Computed values

Calculations on NaCHN4·H2O in No. 51 with r2SCAN+rVV10 yield a phonon cut-off frequency ν_max of 3452 1/cm and a frequency of the uppermost LO branch as q → 0 of 3451 1/cm.